r2SCAN predicts that Mo6AlGe (#200) has a volume of the unit cell (Z = 1) of 120.6 Å³.